Compound & Space group & Case & Method & First bright exciton energy (based on the HSE06 gap) [eV] \\
\hline
NaH$_{2}$PO$_{4}$ & No. 43 & gap: HSE06 & the Bethe-Salpeter equation (on r2SCAN's bands, from HSE06's gap) & 6.46 \\